DFT results

When KInGa2Cl8 in P-3m1, #164 is calculated with r2SCAN+rVV10, the unit cell volume (12 atoms) is 421.9 Å³.

When AuSbO2 in R-3m, #166 is calculated with SevenNet-l3i5 (machine-learned potential), the unit cell volume (hexagonal axes) is 186.7 Å³, the number of formula units Z is 3 and the volume per atom is 15.56 Å³.

When PdCl3 in P21/c is calculated with r2SCAN+rVV10, the volume of the unit cell is 365.4 Å³ and the number of atoms in the cell is 16.

We ran r2SCAN+rVV10 on In2Bi2Se5 in P-3m1, #164 and found that its cell volume is 245.0 Å³, its number of formula units Z is 1 and its volume per atom is 27.22 Å³.

When BiSbSTeSe in Cm, #8 is calculated with rVV10, the volume of the conventional unit cell (20 atoms) is 607.1 Å³.

We ran MS2 on ZrI3 (zirconium triiodide) in Pmmn, #59 and found that its conventional cell volume (16 atoms) is 677.8 Å³ and its volume per atom is 42.36 Å³.

We ran SevenNet-l3i5+D3(BJ) (machine-learned potential) on Be2Zn4S2TeSe3 in C2 and found that its cell volume V is 493.4 Å³ and its number of formula units Z is 2.

When NaLiInGaS4 in P1 is calculated with MACE-MPA-0 (machine-learned potential), the volume of the conventional unit cell is 591.8 Å³ and the number of formula units Z is 3.

When CrIr in Pmma, #51 is calculated with vdW-DF3-opt1, the unit cell volume is 51.12 Å³ and the number of atoms in the cell is 4.

When TiTaO4 in Cmc2_1, #36 is calculated with DFT (PBE), the unit cell volume (24 atoms) is 305.2 Å³.

When Mg3P2 (magnesium phosphide) in Ia-3, #206 is calculated with DFT (r2SCAN), the unit cell volume is 1732 Å³ and the number of formula units Z is 16.

When Ni7Al2Pb2 in P-6m2 is calculated with DFT (PBEsol), the cell volume (11 atoms) is 150.0 Å³.

When Cu in Fm-3m is calculated with DFT (PBE), the unit-cell volume (4 atoms) is 48.25 Å³ and the volume per atom is 12.06 Å³.

We ran r2SCAN+rVV10 on CuTe2Cl in P2_12_12, #18 and found that its unit cell volume is 455.2 Å³ and its number of formula units Z is 4.

We ran GFN1-xTB (tight binding) on InAl2P2As in Imm2 and found that its cell volume is 277.4 Å³, its number of atoms in the cell is 12 and its volume per atom is 23.12 Å³.

We ran r2SCAN+SOC on Hf2RhGa in P4/mmm, #123 and found that its unit cell volume (4 atoms) is 70.61 Å³.